r²SCAN gives the 193Ir Mössbauer effect in Zr$_{6}$IrAl$_{2}$ (P-62m) an isomer shift (IS) at the Ir site relative to Ir metal of 2.66 mm/s.
r²SCAN gives the 193Ir Mössbauer effect in Ra$_{2}$BiIrO$_{6}$ (Fm-3m) an isomer shift (IS) at the Ir site relative to Ir metal of -0.32 mm/s.
r²SCAN predicts that the 193Ir Mössbauer effect in Sr$_{2}$IrPtZn$_{6}$ (Fm-3m) has an isomer shift (IS) at the Ir site relative to Ir metal of 0.77 mm/s and a quadrupole splitting (QS) at the Ir site of 0.00 mm/s.
r²SCAN predicts that the 193Ir Mössbauer effect in Ca$_{2}$Ir$_{2}$Al (Immm) has an isomer shift (IS) at the Ir site relative to Ir metal of 1.50 mm/s.
r²SCAN gives the 193Ir Mössbauer effect in Ti$_{2}$VIr (P4$_{2}$/mmc) an isomer shift (IS) at the Ir site relative to Ir metal of 2.16 mm/s.
r²SCAN gives the 193Ir Mössbauer spectrum of V6IrGa (Pm-3) an isomer shift (IS) at the Ir site relative to Ir metal of 2.48 mm/s and a quadrupole splitting (QS) at the Ir site of 0.00 mm/s.
r²SCAN predicts that the 193Ir Mössbauer effect in CaIrP (I4$_{1}$md) has an isomer shift (IS) at the Ir site relative to Ir metal of 0.89 mm/s.
r²SCAN predicts that the 193Ir Mössbauer spectrum of IrPtSi2 (Pmc21) has an isomer shift (IS) at the Ir site relative to Ir metal of -0.22 mm/s.
r²SCAN gives the 193Ir Mössbauer effect in Sr$_{6}$TiIr$_{2}$O$_{12}$ (C2/m) an isomer shift (IS) at the Ir site relative to Ir metal of -1.00 mm/s.
r²SCAN predicts that the 193Ir Mössbauer spectrum of LaIrZn11 (C2/m) has an isomer shift (IS) at the Ir site relative to Ir metal of -0.39 mm/s.
r²SCAN gives the 193Ir Mössbauer effect in MgIr$_{2}$Ga (P4/mmm) an isomer shift (IS) at the Ir site relative to Ir metal of -0.78 mm/s.
r²SCAN gives the 193Ir Mössbauer effect in NaRaIrH$_{6}$ (F-43m) an isomer shift (IS) at the Ir site relative to Ir metal of 0.36 mm/s and a quadrupole splitting (QS) at the Ir site of 0.00 mm/s.